Simulation summary

## Zr6FePt2 (Amm2)
r2SCAN meta-GGA results
Fermi-level density of states g(EF) in the presence of SOC: 0.86 per eV per atom
E_coh with spin-orbit coupling: 5.89 eV/atom

## BaPd5Sb3 (Cmcm)
r2SCAN meta-GGA results
Fermi-level density of states g(EF) in the presence of SOC: 0.41 per eV per atom